First-principles data

crystal & symmetry & functional & highest polar LO phonon frequency [1/cm] \\
\hline
O$_{4}$PbSe & P2$_{1}$/c, monoclinic & r²SCAN & 921 \\
KNdP4O12 & P21 & r²SCAN & 1330 \\
Li$_{6}$O$_{6}$Te & R$\bar{3}$, rhombohedral & r²SCAN & 768 \\
Ba3Ga2N4 & Pnna & r²SCAN & 611 \\
Cs2Sn(NH2)6 & P-3 & r2SCAN and r2SCAN+rVV10 & 3512 \\
alpha-F$_{4}$Mn & - & r2SCAN+U and HSE06 & 789 \\
BaSe2S & P-421m & r2SCAN and r2SCAN+rVV10 & 365 \\
BaInO$_{4}$Y & P2$_{1}$/c, monoclinic & r²SCAN & 647 \\
I$_{3}$Y & R$\bar{3}$, rhombohedral & r2SCAN and r2SCAN+rVV10 & 209 \\
BaGa$_{2}$S$_{6}$Si & P1, triclinic & r²SCAN & 556 \\
H$_{14}$SiC$_{4}$N$_{2}$F$_{6}$ & P$\bar{1}$, triclinic & r2SCAN and r2SCAN+rVV10 & 3449 \\
BaNi$_{2}$O$_{8}$V$_{2}$ & R$\bar{3}$, rhombohedral & PBEsol+U & 945 \\
Tl$_{2}$MnF$_{5}$·H$_{2}$O & Cmcm, orthorhombic & r2SCAN+U+rVV10 and HSE06 & 3527 \\
LiBaBO3 & P21/c & r²SCAN & 1354 \\
Mg6CdZnO8 & P4/mmm & r²SCAN & 686 \\
CsCuSe$_{3}$Zr & Cmcm, orthorhombic & r2SCAN and r2SCAN+rVV10 & 248 \\
AgBHg$_{2}$S$_{4}$ & Pmn2$_{1}$, orthorhombic & r²SCAN & 632 \\
2H-Br$_{2}$La & - & r2SCAN+rVV10 and HSE06 & 196 \\
Ca$_{3}$CoIrO$_{6}$ & C2/c, monoclinic & r2SCAN+U and HSE06 & 697 \\
BaP$_{2}$Si & I$\bar{4}$2d, tetragonal & r2SCAN and r2SCAN+rVV10 & 503 \\